DFT results

compound  symmetry  functional  K_0 [GPa]
TaNbC2  R-3m  PET-OMAD-S (machine-learned potential)  290